Computed values

At the DFT (r2SCAN) level, the manganese tantalum selenide MnTa₄Se₈ (F4̄3m) shows a Mn 3d electron count per atom (filled states) of 5.3, a DOS-weighted average of E − E_VBM over occupied Mn 3d states of -2.94 eV, a Ta 5d electron count per atom (filled states) of 3.8, a DOS-weighted average of E − E_VBM over occupied Ta 5d states of -2.73 eV, a Se 4p electron count per atom (filled states) of 4.5 and a DOS-weighted average of E − E_VBM over occupied Se 4p states of -3.28 eV.
At the r2SCAN+rVV10 level, the barium strontium bismuth oxide Ba₂Sr₂Bi₂O (I4/mmm) shows a magnetic moment per atom of 0.0 μB per atom.
According to r2SCAN+rVV10, KAmSe2 (R-3m) has an absolute local spin moment on Am including SOC of 5.79 μB and a total spin moment M_spin with spin–orbit coupling (SOC) of 5.85 μB per formula unit.
According to r2SCAN+rVV10, NbTe₂ (niobium ditelluride) (P6̄m2) has a formation energy per atom of -0.5 eV per atom.
At the DFT (r2SCAN) level, Br₅ClCs₂Si (I4mm) shows a V/N of 34 Å³/atom.
According to DFT (r2SCAN), the calcium aluminum germanide Ca₂Al₂Ge₃ (C2/m) has a plasma frequency of 2.38 eV, a root-mean-square Fermi velocity of 3.96 ×10⁵ m/s, a bulk resistivity × electron mean free path of 36.6 ×10⁻¹⁶ Ω m², a minimum unscreened plasma frequency of 1.75 eV, a maximum plasma frequency of 3.02 eV and a resistivity × MFP along the best axis of 23.0 ×10⁻¹⁶ Ω m².
At the DFT (r2SCAN) level, TiCrRuAl intermetallic (F4̄3m) shows a bulk modulus divided by modulus of rigidity of 1.58, a longitudinal speed of sound of 7.01 km/s, a transverse sound velocity of 4.11 km/s, an average elastic wave velocity vm of 4.55 km/s, a θD of 560 K and a lower limit of lattice thermal conductivity of 1.4 W/(m K).
According to DFT (r2SCAN), B₄KNO₂Sc₄ (P3̄m1) has a magnetic moment per atom of 0.0 μB per atom.
At the r2SCAN+rVV10 level, trigonal CaZn₂P₂(101̄1) covered by B35 CoSn(101̄0) shows a minimum interfacial distance of 2.29 Å and an interface dipole Δ of 0.939 eV.
According to DFT-PBEsol, In4BiS3 (I4/mmm) has a V/N of 24 Å³/atom.
At the r2SCAN+U+rVV10 level, Tl3CoBr6 (Cmc21) shows an absolute local spin moment on Co including SOC of 2.57 μB and a total spin moment M_spin with spin–orbit coupling (SOC) of 2.32 μB per formula unit.
At the r2SCAN+rVV10 level, a (1 0 0)-oriented surface of magnesium cadmium selenide Mg₂Cd₃Se₅ (I4̄m2) (Mg₂Cd₃Se₅ termination above Mg₂Cd₃Se₅, from the bulk band edges) shows an E_vac − E_VBM of 6.2 eV.
According to r2SCAN+SOC, AgAu₂Bi₂FrK₂ (C2/m) (remark: doubtful: it includes the strain energy of another functional's geometry) has a formation energy per atom of -0.4 eV per atom.
At the r2SCAN+rVV10 level, C₄H₁₄Cl₂N₂O₆Zn (C2/c) shows a Bader volume averaged over N sites of 12.7 Å3, a Bader volume averaged over H sites of 3.1 Å3, a Bader volume averaged over Zn sites of 11.4 Å3, a Bader volume averaged over C sites of 6.3 Å3, a Bader volume averaged over O sites of 16.6 Å3 and a Bader volume averaged over Cl sites of 31.6 Å3.
At the r2SCAN + spin-orbit coupling level, C₁₈H₈F₆N₂ (P2₁/c) shows a magnitude of the valence-band spin splitting of 0.00 meV, an α (VB spin splitting) of 0.00 eV Å, a conduction-electron spin splitting of 0.00 meV and a spin-splitting strength α in the conduction band of 0.00 eV Å.
According to r2SCAN+rVV10, CdInSSb (R3m) (T = 600 K) has a lattice contribution to the thermal conductivity parallel to a of 2.9 W/(m K), a b-axis lattice thermal conductivity of 2.9 W/(m K) and a κ_lat (c axis) of 2.5 W/(m K).
According to DFT (r2SCAN), LiScW₂O₈ (lithium scandium tungstate) (C2/c) has a hole effective mass at 2° from the normal to the ab plane of 2.6 m_0, an effective hole mass parallel to b of 5.8 m_0 and a hole eff. mass (2° from a) of 7.9 m_0.
At the r2SCAN+rVV10 level, cubic CuI(100) covered by cubic ScPt₃(100) shows a minimum interfacial distance of 2.55 Å and an interface dipole Δ of -0.673 eV.
At the r2SCAN+rVV10 level, GeS₄Sr₃ (Pmn2₁) shows a calculated density of 3.65 g cm⁻³.
According to r2SCAN with HSE06 band edges, a C substitutional on Ga in cubic gallium arsenide has a PL band width W(300 K) for hole capture by the 0 state of 0.20 eV.
At the PBE0 level, the Mg–Mg complex (Mg_Si–Mg_Si) in beta-silicon nitride (remark: the host may rearrange around Mg_Si–Mg_Si(0); the host may rearrange around Mg_Si–Mg_Si(-1)) shows an E(0/-) - E_VBM of 1.50 eV.
According to DFT (r2SCAN), AgGaPoSe (I212121) has an Eg (r2SCAN, no SOC) of 0.34 eV.
At the r2SCAN+rVV10 with HSE06 band edges level, Sb(0001) on CaF₂(110) (fluorite type) shows a Schottky barrier to the conduction band of 5.29 eV.
According to DFT (r2SCAN), sulvanite Cu3NbS4 (P-43m) has a root-mean-square displacement of Cu along one axis at 298 K of 0.120 Å, a root-mean-square displacement of Nb along one axis at 298 K of 0.076 Å and a root-mean-square displacement of S along one axis at 298 K of 0.098 Å.
At the r2SCAN+rVV10 level, C₉H₁₂BrN₃O₄S (P1̄) shows a N 2p electron count per atom (filled states) of 3.4, a DOS-weighted average of E − E_VBM over occupied N 2p states of -4.82 eV, a S 3p electron count per atom (filled states) of 1.4, a DOS-weighted average of E − E_VBM over occupied S 3p states of -8.29 eV, a Br 4p electron count per atom (filled states) of 5.0 and a DOS-weighted average of E − E_VBM over occupied Br 4p states of -2.55 eV.
According to hybrid DFT (HSE06), ThSi2-type yttrium disilicide (+3% isotropic strain within the (110) plane) has a lowest Γ-point phonon frequency excluding acoustic modes (imaginary reported as negative) of 88.45 cm⁻¹.
According to DFT (r2SCAN), the calcium scandium rhodium antimonide Ca₂ScRh₄Sb₃ (P4̄m2) has a volume-normalised absorption cross-section of a small spherical particle in water over 400–700 nm of 18 μm²/μm³ and a volume-normalised absorption cross-section of a small spherical particle in water over 700–1350 nm of 7.4 μm²/μm³.
At the PET-MAD-S 1.6 (machine-learned potential) level, OsGe (P213) shows a lowest Γ-point phonon frequency excluding acoustic modes (imaginary reported as negative) of 102.4 cm⁻¹.
At the DFT (r2SCAN) level, the scandium cobalt silicide Sc₂CoSi₂ (C2/m) shows a √⟨u_a²⟩ of Sc at 298 K of 0.073 Å, a Sc rms displacement from equilibrium along b, ⟨u_b²⟩^(1/2), at 298 K of 0.074 Å, a √⟨u_c²⟩ of Sc at 298 K of 0.071 Å, a √⟨u_a²⟩ of Co at 298 K of 0.070 Å, a Co rms displacement from equilibrium along b, ⟨u_b²⟩^(1/2), at 298 K of 0.065 Å and a √⟨u_c²⟩ of Co at 298 K of 0.074 Å.
According to BEEF-vdW, Co8Pd3 (C2/m) has a density of states within about 0.4 eV of the Fermi energy of 1.016 states/eV per atom, a spin polarisation in the vicinity of the Fermi level of -72.82 % and a maximum spin magnetic moment on a single atom of 1.774 μB.
According to r2SCAN+SOC, a Pb substitutional on Ti in AlNTi₂ MAX phase (site fraction 1/16) has a density of states within about 0.4 eV of the Fermi energy of 0.420 states/eV per atom.
According to DFT (r2SCAN), Ti₂NiPd₆ intermetallic (Fmmm) has a real relative permittivity (n² − k²) at 633 nm of 2.8 and an ε2 at 633 nm of 29.